Simulation summary

r2SCAN + spin-orbit coupling gives Li4PdCrO6 [C2] a spin magnetisation of 0.22 T.

DFT-r2SCAN predicts that Pd3IrSr2As4 [P-4m2] has a resistivity times mean free path along worst axis of 78.3 ×10⁻¹⁶ Ω m² and a spin polarisation of current of 2 %.

DFT-r2SCAN gives Al4ZnBa3 [Pmmn] a plasma frequency of 2.05 eV, a rms Fermi velocity of 3.33 ×10⁵ m/s, a resistivity times mean free path of 52.8 ×10⁻¹⁶ Ω m², a lowest plasma frequency of 1.03 eV, a highest plasma frequency of 3.09 eV and a resistivity times mean free path along best axis of 32.4 ×10⁻¹⁶ Ω m².

DFT-r2SCAN gives InPt6Mn [P4/mmm] (remark: metallic, and in good metals electrons carry most of the heat) a bulk over shear modulus of 3.13, a longitudinal sound speed of 4.21 km/s, a transverse sound speed of 1.99 km/s, a mean sound speed of 2.24 km/s, a Debye temperature of 267 K and a minimum lattice thermal conductivity of 0.73 W/(m K).